| compound | symmetry | system | functional | remark | result |
|---|---|---|---|---|---|
| Nb(S<sub>2</sub>)(P<sub>2</sub>S<sub>6</sub>) | Cmce | holes | r²SCAN + SOC | The undoped crystal's own electrons and holes change the coefficient by 10 μV/K or more up to 10¹⁸ per cm³ at 900 K, and the second set's often at heavier doping and lower temperature too. Those values hang on the gap, and on giving electrons and holes the same relaxation time. r2SCAN usually makes a gap too narrow. HSE06 gives these bands a gap of 2.25 eV; The holes are so heavy that they may hop rather than move in bands, which the calculation assumes | absolute Seebeck coefficient S(T = 600 K) at doping level N = 1e+18 cm⁻³ 710 uV/K; absolute Seebeck coefficient S(T = 600 K) at doping level N = 1e+19 cm⁻³ 512 uV/K; absolute Seebeck coefficient S(T = 600 K) at doping level N = 1e+20 cm⁻³ 311 uV/K; absolute Seebeck coefficient S(T = 600 K) at doping level N = 1e+21 cm⁻³ 89 uV/K |
| SmAsO<sub>4</sub> (samarium arsenate) | I4<sub>1</sub>/a | - | r²SCAN | - | ion-clamped dielectric constant 3.71; ionic contribution to the dielectric constant 8.43; optical index n 1.93; birefringence magnitude 0.032; reflectance in the transparent region below the gap 0.100; electronic part of the polarisability (α<sub>el</sub>) 8.35 Å³ per formula unit |